Calculated properties

r²SCAN+rVV10 gives TeSe₂ [R3̄m] a second-order elastic constant C11 of 81.4 GPa, a second-order elastic constant C12 of 23.6 GPa, a second-order elastic constant C13 of 14.0 GPa, a second-order elastic constant C33 of 32.6 GPa, a second-order elastic constant C44 of 6.9 GPa and a second-order elastic constant C14 of -1.4 GPa.
r²SCAN predicts that Zr₂TcIr [Fm3̄m] has a formation enthalpy of -0.79 eV/atom.
r²SCAN gives La2Ni16In [R3m] a DOS at EF of 1.01 per eV per atom.
r²SCAN with HSE06 band edges predicts that Mg vacancy in MgHgSi2P4 [I-4] (in the growth that favours it most) (remark: further charges may be stable) has a formation energy for EF in the middle of the band gap of 1.76 eV.
r²SCAN predicts that CaBi [P6₃/mmc] (ε_biax = +1.6% in the (0001) plane) has an a of 4.974 Å, a c of 6.680 Å, a mass density of 5.779 g/cm3, an average nearest-neighbor distance of 3.322 Å, a distance from calcium to the closest atom in its first coordination shell of 3.322 Å and a maximum first-shell bond length around calcium of 3.322 Å.
r²SCAN+rVV10 predicts that TaW₃Se₈ [P6̄m2] has a density of states N(E) averaged over approximately EF ± 0.4 eV of 0.220 states/eV per atom.
r²SCAN+rVV10 gives Ag₃AuTe₂ [Ibam] a mean Ag Bader volume of 20.7 Å^3, a mean Au Bader volume of 25.0 Å^3 and a mean Te Bader volume of 30.0 Å^3.
r²SCAN with HSE06 band edges gives the point defect V_{O} in Ba₂Y(CO₃)₂F₃ [Pbcn] (Wyckoff 8d, x = 0.2, y = 0.12, z = 0.86, optimal growth conditions for forming this defect) (remark: further charges may be stable) a defect formation energy at the valence band maximum (q = +2) of -3.20 eV, a defect formation energy at the valence band maximum (q = +1) of -0.79 eV, a defect formation energy at the valence band maximum (q = 0) of 2.16 eV, a defect formation energy at the valence band maximum (q = -1) of 8.39 eV and a defect formation energy at the valence band maximum (q = -2) of 15.15 eV.
r²SCAN gives V₇O₈ [I4̄2m] a formation enthalpy of -2.37 eV/atom.
r²SCAN+rVV10 predicts that AgCuIn₂Te₄ [I4̄] has an energy above the convex hull of 3 meV/atom, a cohesive energy Ec of 3.15 eV/atom, a mass density of 5.99 g/cm3 and an E_form (SOC) of -0.320 eV/atom.
r²SCAN predicts that Cu₂TiS₃ [Cmc2₁] has a Ps of 63.1 μC/cm2, a ferroelectric switching barrier (upper bound) of 110 meV/atom, an upper bound on the polar well depth of 110 meV/atom, an upper limit on the intrinsic ferroelectric switching field Esw of 34.6 MV/cm and an excess energy of the non-polar reference phase over the polar crystal of 110 meV/atom.
r²SCANh predicts that C3Si [Pmma] (+4.5% biaxial strain in the (001) plane) has a V/N of 8.5 Å³ per atom.